GdSi (space group Pnma), 155Gd Mössbauer spectrum; r²SCAN; Gd isomer shift relative to the SmPd₃ source 0.46 mm/s; signed quadrupole coupling constant (QCC) of Gd -1.96 mm/s; main component V_zz of the EFG tensor at Gd -4.46 ×10²¹ V/m²; EFG asymmetry parameter η at the Gd site 0.10
gadolinium diboride (GdB₂) (space group P6/mmm, hexagonal), 155Gd Mössbauer effect; r²SCAN; Gd isomer shift relative to the SmPd₃ source 0.34 mm/s; signed quadrupole coupling constant (QCC) of Gd -3.34 mm/s; main component V_zz of the EFG tensor at Gd -7.59 ×10²¹ V/m²; EFG asymmetry parameter η at the Gd site 0.00
CaGdO₂ (space group R3̄m, rhombohedral), 155Gd Mössbauer effect; r²SCAN; Gd isomer shift relative to the SmPd₃ source 0.67 mm/s; signed quadrupole coupling constant (QCC) of Gd -1.52 mm/s; main component V_zz of the EFG tensor at Gd -3.45 ×10²¹ V/m²; EFG asymmetry parameter η at the Gd site 0.30
GdCo₂Si₂ (space group I4/mmm, tetragonal), 155Gd Mössbauer effect; r²SCAN; Gd isomer shift relative to the SmPd₃ source 0.47 mm/s; signed quadrupole coupling constant (QCC) of Gd -2.11 mm/s; main component V_zz of the EFG tensor at Gd -4.79 ×10²¹ V/m²; EFG asymmetry parameter η at the Gd site 0.00
GdAuAs2 (space group Pnma), 155Gd Mössbauer spectrum; r²SCAN; Gd isomer shift relative to the SmPd₃ source 0.63 mm/s; signed quadrupole coupling constant (QCC) of Gd 2.77 mm/s; main component V_zz of the EFG tensor at Gd 6.29 ×10²¹ V/m²; EFG asymmetry parameter η at the Gd site 0.13